Task: estimate the r2SCAN meta-GGA result for La2ZrO5 in Pnma.
Answer: volume of the unit cell (32 atoms) 528.3 Å³ and volume per atom 16.51 Å³

Q: What does r2SCAN meta-GGA give for Rh5RuAl6 in Cmmm?
A: The volume of the unit cell is 316.1 Å³ and the number of formula units Z is 2.

Task: estimate the DFT (PBEsol) result for MnFeCoPd in P4mm.
Answer: volume of the unit cell (4 atoms) 48.26 Å³ and volume per atom 12.06 Å³

Q: What does PET-MAD-S 1.6 (machine-learned potential) give for Zr2SiGe3 in Amm2?
A: The volume of the unit cell is 212.2 Å³ and the number of formula units Z is 2.

Task: estimate the DFT (PBEsol) result for PbZnTe2 in R-3m.
Answer: volume of the unit cell (hexagonal axes, Z = 3) 331.5 Å³ and volume per atom 27.62 Å³

Task: estimate the r2SCAN meta-GGA result for ZrTiGe2Si2 in F222.
Answer: volume of the unit cell 388.5 Å³ and number of formula units Z 4

Task: estimate the r2SCAN meta-GGA result for YVFe11 in Imm2.
Answer: volume of the unit cell 346.1 Å³, number of atoms in the cell 26 and volume per atom 13.31 Å³

Task: estimate the r2SCAN+rVV10 result for rock-salt BaO in Fm-3m.
Answer: volume of the unit cell (8 atoms) 168.0 Å³

Task: estimate the optB88-vdW result for ordered Hf0.5Zr0.5Se5 in Amm2.
Answer: volume of the unit cell 643.9 Å³ and number of atoms in the cell 24

Task: estimate the DFT (PBEsol) result for NbWCo4 in F-43m.
Answer: volume of the unit cell (24 atoms) 285.7 Å³

Task: estimate the DFT (PBEsol) result for sodium iodide in R-3m.
Answer: volume of the unit cell (hexagonal axes) 195.9 Å³ and number of formula units Z 3

Task: estimate the DFT (PBE) result for diamond cubic silicon.
Answer: volume of the unit cell (8 atoms) 163.5 Å³